When B2 MnPd (Pm-3m) is calculated with WC (remark: not the ground state; doubtful), the mean magnitude of the group velocity on the Fermi surface is 4.930 10⁵ m/s.
When electron carriers in ordered Cd0.5Zn0.5Te (P-4m2) is calculated with r2SCAN+SOC, the peak relaxation-time-normalized power factor at 600 K with S at least 100 μV K⁻¹ in absolute value is 3.4 ×10¹⁰ W/(m K² s) and the peak relaxation-time-normalized power factor at 900 K with S at least 100 μV K⁻¹ in absolute value is 6.7 ×10¹⁰ W/(m K² s).